DFT results

According to r²SCAN, trigonal LiAlS2 [P3221] has a volume of the conventional unit cell of 232.6 Å³ and a number of atoms in the cell of 12.

According to r2SCAN+rVV10, PmPdSb [F-43m] has a volume of the unit cell (12 atoms) of 294.6 Å³ and a volume per atom of 24.55 Å³.

At the r2SCANh level, hexagonal Li3Mo4O5N3 [P63mc] shows a unit cell volume (Z = 2) of 291.0 Å³ and a volume per atom of 9.700 Å³.

At the LDA level, rhombohedral SnPb3Se3Te [R3m] shows a volume of the conventional unit cell (hexagonal axes, 24 atoms) of 725.4 Å³ and a volume per atom of 30.22 Å³.

According to WC, auricupride (Cu3Au) has a conventional cell volume of 51.42 Å³ and a number of atoms in the cell of 4.

At the rev-vdW-DF2 level, tetragonal AuTlO2 [P4mm] shows a cell volume (Z = 1) of 61.85 Å³.

According to LDA, cubic Ni2CuPb [Fm-3m] has a volume of the unit cell of 210.5 Å³ and a number of formula units Z of 4.

According to r2SCAN+U, monoclinic CdNiIn6V8O32 [P2/m] has a cell volume (Z = 1) of 635.5 Å³.

At the r²SCAN level, cubic Sc2OsPt [Fm-3m] shows a unit cell volume (16 atoms) of 269.9 Å³ and a volume per atom of 16.87 Å³.

At the PET-OMat-S (machine-learned potential) level, LaSi2 [I4/mmm] shows a unit-cell volume of 153.4 Å³ and a number of atoms in the cell of 6.

According to MACE-MPA-0 (machine-learned potential), trigonal In2Al4P3Sb3 [P3m1] has a unit-cell volume of 319.7 Å³, a number of atoms in the cell of 12 and a volume per atom of 26.64 Å³.

At the SevenNet-l3i5 (machine-learned potential) level, GeTiO4 [Pmn21] shows a cell volume of 122.8 Å³ and a number of formula units Z of 2.

According to r²SCAN, Ti3RuCN3 [Pmm2] has a cell volume of 78.08 Å³ and a number of atoms in the cell of 8.

At the r²SCAN level, tetragonal GePbS4 [I-4] shows a cell volume V (Z = 2) of 329.0 Å³.

According to PBEsol, orthorhombic Ge3C [Imm2] has a cell volume of 275.2 Å³ and a number of atoms in the cell of 16.

At the HSEsol level, tetragonal LuInN2 [I41/amd] shows a unit cell volume of 203.8 Å³ and a number of formula units Z of 4.

According to PET-OMAD-S (machine-learned potential), tetragonal SrMgSe2 [P4/mmm] has a cell volume V of 102.7 Å³ and a number of formula units Z of 1.

According to r²SCAN, orthorhombic CaLaAl2O5F [Cmc21] has a unit cell volume (40 atoms) of 430.4 Å³ and a volume per atom of 10.76 Å³.

At the HSE06 level, Hf2NbO6 [P21/c] shows a unit cell volume (Z = 4) of 408.2 Å³ and a volume per atom of 11.34 Å³.

At the rev-vdW-DF2 level, MgTe [P4/nmm] shows a volume of the unit cell of 124.9 Å³, a number of formula units Z of 2 and a volume per atom of 31.21 Å³.

At the PBEsol level, cubic AgBaCoH6 [F-43m] shows a cell volume V of 383.1 Å³ and a number of atoms in the cell of 36.

According to PBEsol, Tl3AsSe3 [R3m] has a unit cell volume (hexagonal axes) of 584.3 Å³ and a number of atoms in the cell of 21.

According to PBEsol, tetragonal YNiP2 [I-4m2] has a volume of the conventional unit cell of 129.2 Å³ and a number of atoms in the cell of 8.

At the r²SCAN level, cubic Co21Ge2B6 [Fm-3m] shows a unit-cell volume of 1119 Å³ and a number of formula units Z of 4.

At the rVV10 level, cubic RhPt [Pm-3m] shows a unit cell volume (2 atoms) of 31.38 Å³.

At the r²SCAN level, cubic Mg2Ge shows a volume of the unit cell of 258.1 Å³, a number of atoms in the cell of 12 and a volume per atom of 21.51 Å³.

At the r²SCAN level, monoclinic Li11Ni2N5 [Cm] shows a unit cell volume of 420.8 Å³ and a number of formula units Z of 2.

According to PBEsol, orthorhombic Y3GaSe2 [Immm] (remark: doubtful: it relaxed to a cell whose proportions differ from the given one's by over 8%) has a unit cell volume (12 atoms) of 282.5 Å³.

According to PET-MAD-S 1.6+D3(BJ) (machine-learned potential), monoclinic MgCu2GeSeTe3 [Cm] has a unit cell volume (16 atoms) of 422.1 Å³ and a volume per atom of 26.38 Å³.

At the r²SCAN level, rhombohedral BaOsF6 [R-3] shows a unit cell volume (hexagonal axes, Z = 3) of 344.4 Å³.

According to r²SCAN, tetragonal SnSi7C8 [P-4m2] has a volume of the unit cell of 175.3 Å³ and a number of atoms in the cell of 16.

At the PBEsol level, rhombohedral Mg4SnSe2Te3 [R3m] shows a cell volume (hexagonal axes) of 739.5 Å³ and a number of formula units Z of 3.